formula  symmetry  method  result
Te$_2$S  No. 6  r2SCAN+rVV10  unit cell volume 93.12 Å³; number of atoms in the cell 3
EuMn$_2$Ge$_2$  No. 139  r²SCAN  unit cell volume 193.4 Å³; number of formula units Z 2; volume per atom 19.34 Å³